crystal & symmetry & functional & result \\
\hline
ScRhPtZn & F4̄3m & PET-OMat-S (machine-learned potential) & unit-cell volume (Z = 4) 249.5 Å³; volume per atom 15.60 Å³ \\
Cu3SbSe3 & Pnma & SCAN & cell volume V 575.1 Å³; number of formula units Z 4; volume per atom 20.54 Å³ \\
Ca₂Al₃GaTe₈ & Pm & DFT (PBEsol) & unit-cell volume (14 atoms) 425.0 Å³; volume per atom 30.36 Å³ \\
Na₂Cu₂Si₄O₁₁ & P1̄ & DFT (PBE) & volume of the conventional unit cell 275.1 Å³; number of formula units Z 1 \\
AlP (aluminum phosphide) & Pm3̄n & r2SCAN meta-GGA & unit cell volume 304.7 Å³; number of formula units Z 6 \\
Na₆O(SeO₄)₂ & Fm3̄m & r2SCAN meta-GGA & unit cell volume (68 atoms) 968.3 Å³ \\
AlSiCN & P3m1 & PET-MAD-S 1.6 (machine-learned potential) & cell volume V (Z = 1) 41.61 Å³ \\
MnCoP & Pnma & DFT (PBE) & unit cell volume 135.2 Å³; number of atoms in the cell 12 \\
ThNb₂O₇ & Cmcm & r2SCAN meta-GGA & unit cell volume (40 atoms) 538.0 Å³ \\
La₂AgNiSb₂ & P6̄m2 & DFT (PBEsol) & unit-cell volume 147.4 Å³; number of formula units Z 1 \\
PtPd₂NiSi₄ & Pm & DFT (PBEsol) & volume of the conventional unit cell 111.9 Å³; number of formula units Z 1 \\
Ti₃ZnO & Cmcm & r2SCAN meta-GGA & volume of the conventional unit cell 267.8 Å³; number of formula units Z 4; volume per atom 13.39 Å³ \\